DFT results

We ran r2SCAN on Cr$_{3}$Fe$_{3}$SiAs$_{2}$ in P$\bar{6}$2m, no. 189 and found that its EFG V$_{zz}$ (Si) is -0.79 ×10²¹ V/m², its electric field gradient asymmetry η at the silicon nucleus is 0.07, its EFG V$_{zz}$ (As) is 2.56 ×10²¹ V/m², its electric field gradient asymmetry η at the arsenic nucleus is 0.49, its absolute value of the nuclear quadrupole coupling constant of arsenic is 19.2 MHz and its max. NQR freq. (As) is 9.99 MHz.